We ran PBEsol on orthorhombic Ba₂Zn₄Bi₃P (C222, orthorhombic) (biaxially strained by +3% in the (001) plane, cell otherwise fixed) and found that its average of the two in-plane principal stresses (tension taken as positive) is 3.067 GPa.